| crystal | symmetry | case | functional | result |
|---|---|---|---|---|
| scandium dihydride | Fm-3m | on the lattice of LuH2 | PET-OMAD-S (machine-learned potential) | min. optical phonon freq. at Γ (imag. as negative) 849.0 cm^-1 |
| SrMg2Sb2 | P-3m1 | on the lattice of SrMg2Bi2 | DFT (PBEsol) | min. optical phonon freq. at Γ (imag. as negative) 69.78 cm^-1; orientationally averaged electronic relative permittivity εr,∞ 10.29; directionally averaged long-wavelength refractive index 3.208 |